DFT results

Q: What does DFT-r2SCAN give for Ga3ZnAg4Ca2 in P-4m2?
A: The hyperbolic window width is 0.00 eV and the absorptive part ε2 of the interband dielectric function averaged from 800 to 2500 nm is 31.

Q: What does DFT-r2SCAN give for tricopper antimonide in P6_3/mmc?
A: The hyperbolic window width is 0.00 eV and the absorptive part ε2 of the interband dielectric function averaged from 800 to 2500 nm is 51.

Q: What does DFT-r2SCAN give for Al3CuPd4 in P4/mmm?
A: The hyperbolic window width is 0.00 eV and the absorptive part ε2 of the interband dielectric function averaged from 800 to 2500 nm is 18.

Task: estimate the DFT-r2SCAN result for GaAg2LaGe in P4/nmm.
Answer: hyperbolic window width 0.00 eV and absorptive part ε2 of the interband dielectric function averaged from 800 to 2500 nm 30

Q: What does DFT-r2SCAN give for In12GaBi3 in P4/mmm?
A: The hyperbolic window width is 0.00 eV and the absorptive part ε2 of the interband dielectric function averaged from 800 to 2500 nm is 83.

Q: What does DFT-r2SCAN give for Sn3Ga2In3 in P-1?
A: The hyperbolic window width is 0.00 eV and the absorptive part ε2 of the interband dielectric function averaged from 800 to 2500 nm is 88.

Q: What does r²SCAN+rVV10 give for Y8Ge3Te5 in R-3m?
A: The hyperbolic window width is 0.00 eV and the absorptive part ε2 of the interband dielectric function averaged from 800 to 2500 nm is 3.7.

Task: estimate the DFT-r2SCAN result for Sc5CO5 in C2/m.
Answer: hyperbolic window width 0.14 eV and absorptive part ε2 of the interband dielectric function averaged from 800 to 2500 nm 1.3

Q: What does DFT-r2SCAN give for YAg2Au4Al in R-3m?
A: The hyperbolic window width is 0.00 eV and the absorptive part ε2 of the interband dielectric function averaged from 800 to 2500 nm is 45.

Task: estimate the r²SCAN+rVV10 result for La6As3TeS2 in C2/m.
Answer: hyperbolic window width 0.00 eV and absorptive part ε2 of the interband dielectric function averaged from 800 to 2500 nm 1.3

Task: estimate the DFT-r2SCAN result for Sn7Gd3 in Cmmm.
Answer: hyperbolic window width 0.00 eV and absorptive part ε2 of the interband dielectric function averaged from 800 to 2500 nm 51

Task: estimate the DFT-r2SCAN result for CrW4Nb3 in P4/mmm.
Answer: hyperbolic window width 0.00 eV and absorptive part ε2 of the interband dielectric function averaged from 800 to 2500 nm 36